r2SCAN+rVV10 with HSE06 band edges predicts that tantalum hemicarbide (0001)/hexagonal boron nitride (0001) (remark: this method failed a lab check: a barrier's change between two metals on one substrate) has a Schottky barrier Φ<sub>n</sub> of 2.61 eV and a Schottky barrier Φ<sub>p</sub> of 2.91 eV.
r2SCAN with HSE06 band edges gives the nickel monosilicide/O-terminated diamond(001) contact (remark: this method failed its lab check) a Schottky barrier Φ<sub>n</sub> of 3.15 eV and a Schottky barrier Φ<sub>p</sub> of 2.15 eV.
r2SCAN+rVV10 with HSE06 band edges gives LaRu<sub>2</sub>(110)/ScPdSb(110) (remark: this method failed a lab check: a barrier's change between two metals on one substrate) a Schottky barrier Φ<sub>n</sub> of 0.43 eV and a Schottky barrier Φ<sub>p</sub> of -0.03 eV.
r2SCAN+rVV10 with HSE06 band edges predicts that Fm-3m PtSn2(111) on R-3m RbErO2(10-14) (remark: this method failed a lab check: a barrier's change between two metals on one substrate; 4f levels left out) has a Schottky barrier Φ<sub>n</sub> of 2.19 eV and a Schottky barrier Φ<sub>p</sub> of 2.90 eV.
r2SCAN+rVV10 with HSE06 band edges predicts that Pd<sub>4</sub>Se(100)/CaPdF<sub>6</sub>(01-12) (remark: this method failed a lab check: a barrier's change between two metals on one substrate) has a Schottky barrier Φ<sub>n</sub> of 1.60 eV and a Schottky barrier Φ<sub>p</sub> of 2.84 eV.
r2SCAN with HSE06 band edges gives the Ni<sub>2</sub>In/Ga<sub>2</sub>AsSb(001) contact (remark: this method failed its lab check) a Schottky barrier Φ<sub>n</sub> of 0.22 eV and a Schottky barrier Φ<sub>p</sub> of 0.19 eV.
Measurements on Al on Al2O3 find a Schottky barrier for electrons of 1.92 eV (film, glow-discharge-grown oxide in Al-Al2O3-Al junction, higher-barrier interface, photoemission). r2SCAN+rVV10 with HSE06 band edges gives alumina(100) (β-gallia type) covered by aluminum(001) a Schottky barrier Φ<sub>n</sub> of 3.22 eV.
r2SCAN+rVV10 with HSE06 band edges predicts that titanium aluminide (110)/arsenic telluride (100) (remark: this method failed a lab check: a barrier's change between two metals on one substrate) has a Schottky barrier Φ<sub>n</sub> of 0.26 eV and a Schottky barrier Φ<sub>p</sub> of 0.41 eV.
r2SCAN+rVV10 with HSE06 band edges gives ML platinum disulfide on a nickel ditelluride electrode (remark: this method failed a lab check: a barrier's change between two contacts, against spectra) a Schottky barrier Φ<sub>n</sub> of 0.681 eV and a Schottky barrier Φ<sub>p</sub> of 1.969 eV.
r2SCAN+rVV10 with HSE06 band edges predicts that V<sub>3</sub>Sb(100)/tin dioxide (100) (remark: this method failed a lab check: a barrier's change between two metals on one substrate) has a Schottky barrier Φ<sub>n</sub> of -0.49 eV and a Schottky barrier Φ<sub>p</sub> of 3.35 eV.
r2SCAN+rVV10 with HSE06 band edges gives YbHg(110)/lanthanum zirconate (110) (remark: this method failed a lab check: a barrier's change between two metals on one substrate) a Schottky barrier Φ<sub>n</sub> of 1.16 eV and a Schottky barrier Φ<sub>p</sub> of 4.39 eV.
r2SCAN with HSE06 band edges predicts that the VPd<sub>2</sub>/InGaAs<sub>2</sub>(110) contact (remark: this method failed its lab check) has a Schottky barrier Φ<sub>n</sub> of 0.03 eV and a Schottky barrier Φ<sub>p</sub> of 0.49 eV.
r2SCAN+rVV10 with HSE06 band edges gives Pnma NiGe(101) on Fm-3m Na2O(111) (remark: this method failed a lab check: a barrier's change between two metals on one substrate) a Schottky barrier Φ<sub>n</sub> of 1.43 eV and a Schottky barrier Φ<sub>p</sub> of 2.16 eV.
r2SCAN+rVV10 with HSE06 band edges gives Fm-3m Al(100) on Ia-3 Lu2O3(110) (remark: this method failed a lab check: a barrier's change between two metals on one substrate) a Schottky barrier Φ<sub>n</sub> of 1.09 eV and a Schottky barrier Φ<sub>p</sub> of 4.63 eV.
r2SCAN with HSE06 band edges predicts that the sodium/CdZnTe<sub>2</sub>(110) contact (remark: this method failed a lab check: a barrier's change between two contacts on one III–V crystal; this method failed a lab check: a barrier's change between two nitrides or other such compounds on Si or Ge) has a Schottky barrier Φ<sub>n</sub> of 0.40 eV and a Schottky barrier Φ<sub>p</sub> of 1.07 eV.
r2SCAN with HSE06 band edges predicts that the indium/Ga<sub>2</sub>AsP(001) contact (remark: this method failed a lab check: a barrier's change between two contacts on one III–V crystal; this method failed a lab check: a barrier's change between two nitrides or other such compounds on Si or Ge) has a Schottky barrier Φ<sub>n</sub> of 1.33 eV and a Schottky barrier Φ<sub>p</sub> of 0.47 eV.
r2SCAN+rVV10 with HSE06 band edges gives palladium(100)/MgTe<sub>2</sub>O<sub>5</sub>(110), lattice match 2 (remark: this method failed a lab check: a barrier's change between two metals on one substrate) a Schottky barrier Φ<sub>n</sub> of 2.37 eV and a Schottky barrier Φ<sub>p</sub> of 0.900 eV.
r2SCAN with HSE06 band edges predicts that the ScCo/3C-SiC(001) contact (remark: this method failed its lab check) has a Schottky barrier Φ<sub>n</sub> of 0.19 eV and a Schottky barrier Φ<sub>p</sub> of 2.04 eV.
r2SCAN+rVV10 with HSE06 band edges gives Ni<sub>3</sub>Sn<sub>4</sub>(001)/nickel oxide (100) (remark: this method failed a lab check: a barrier's change between two metals on one substrate) a Schottky barrier Φ<sub>n</sub> of 1.96 eV and a Schottky barrier Φ<sub>p</sub> of 2.67 eV.
r2SCAN+rVV10 with HSE06 band edges gives ML molybdenum ditelluride on a cobalt disilicide (111) electrode (remark: this method failed a lab check: a barrier's change between two contacts, against spectra) a Schottky barrier Φ<sub>n</sub> of 1.13 eV and a Schottky barrier Φ<sub>p</sub> of 0.246 eV.
r2SCAN+rVV10 with HSE06 band edges gives antifluorite-type lithium oxide (111) covered by platinum(111) a Schottky barrier Φ<sub>n</sub> of 5.47 eV.
r2SCAN with HSE06 band edges gives the ZrBi/aluminum nitride (0001) contact (remark: this method failed its lab check) a Schottky barrier Φ<sub>n</sub> of 2.15 eV and a Schottky barrier Φ<sub>p</sub> of 3.46 eV.
r2SCAN with HSE06 band edges predicts that the gold/aluminum nitride (10-10) contact (remark: this method failed its lab check) has a Schottky barrier Φ<sub>n</sub> of 3.11 eV and a Schottky barrier Φ<sub>p</sub> of 2.50 eV.
r2SCAN with HSE06 band edges predicts that the tungsten/gallium antimonide (110) contact (remark: this method failed a lab check: a barrier's change between two contacts on one III–V crystal; this method failed a lab check: a barrier's change between two nitrides or other such compounds on Si or Ge) has a Schottky barrier Φ<sub>n</sub> of 0.150 eV and a Schottky barrier Φ<sub>p</sub> of 0.387 eV.
r2SCAN with hybrid band edges predicts that an a-B<sub>2</sub>Ca<sub>2</sub>O<sub>5</sub> gate dielectric on 4H-SiC (remark: a learned potential made the glass; this method failed a lab check: barrier for electrons) has a conduction-band edge of B<sub>2</sub>Ca<sub>2</sub>O<sub>5</sub> above that of 4H-SiC of 0.968 eV.
r2SCAN with HSE06 band edges predicts that Be4B on AlGaN2(10-10) (remark: this method failed its lab check) has a Schottky barrier Φ<sub>n</sub> of 1.49 eV and a Schottky barrier Φ<sub>p</sub> of 2.69 eV.
r2SCAN+rVV10 with HSE06 band edges predicts that ML tungsten diselenide on a vanadium diselenide electrode (remark: this method failed a lab check: a barrier's change between two contacts, against spectra) has a Schottky barrier Φ<sub>n</sub> of 1.49 eV and a Schottky barrier Φ<sub>p</sub> of 0.257 eV.
r²SCAN predicts that Bi in place of Si at the interface of NiSi2(001) on Si(001) (1.69×10¹⁴ per cm²) (remark: the Fermi level reaches a band edge; an idealized interface; this method failed its lab check) has a Schottky barrier height for electrons of -0.03 eV and a hole Schottky barrier height of 0.81 eV.
r2SCAN+rVV10 with HSE06 band edges gives iridium(100)/Sr<sub>2</sub>ZnN<sub>2</sub>(001) (remark: this method failed a lab check: a barrier's change between two metals on one substrate) a Schottky barrier Φ<sub>n</sub> of 1.29 eV and a Schottky barrier Φ<sub>p</sub> of 0.33 eV.
r2SCAN with HSE06 band edges predicts that the ditantalum silicide/silicon(001) contact, with segregated Cl (remark: this method failed its lab check) has a Schottky barrier Φ<sub>n</sub> of 0.33 eV and a Schottky barrier Φ<sub>p</sub> of 0.79 eV.
r2SCAN+rVV10 with HSE06 band edges predicts that ML hafnium disulfide on an osmium(0001) electrode (remark: this method failed a lab check: a barrier's change between two contacts, against spectra) has a Schottky barrier Φ<sub>n</sub> of 0.423 eV and a Schottky barrier Φ<sub>p</sub> of 1.631 eV.
r2SCAN with HSE06 band edges predicts that the ScCu/indium phosphide (110) contact (remark: this method failed its lab check) has a Schottky barrier Φ<sub>n</sub> of 0.24 eV and a Schottky barrier Φ<sub>p</sub> of 1.10 eV.